DFT results

compound	space group	experiment	method	net magnetization [μB/atom]
Ca3Ni2Pt7	R-3m	-	r2SCAN meta-GGA	0.00
B2 FeCo	-	saturation moment per atom = 2.35 μB (CsCl type (B2), atomically ordered)	DFT-LDA	2.13
GaCo<sub>8</sub>	I4/mmm, no. 139	-	r2SCAN meta-GGA	1.55
Fe<sub>6</sub>LiGe<sub>4</sub>	R-3m, no. 166	-	r2SCAN meta-GGA	0.00
V<sub>2</sub>TaSnO<sub>8</sub>	Cmmm, no. 65	-	r²SCAN+U	0.25
monostrontium ruthenate (SrRuO<sub>3</sub>)	P-6m2, no. 187	SrRuO3 (orthorhombic): saturation moment per atom = 0.28 μB (low temperature)	r2SCAN meta-GGA	0.00
VPaBa<sub>2</sub>O<sub>6</sub>	Fm-3m, no. 225	-	r2SCAN meta-GGA	0.00
herbertsmithite (Cu<sub>3</sub>ZnO<sub>6</sub>H<sub>6</sub>Cl<sub>2</sub>)	-	-	r²SCAN+U	0.00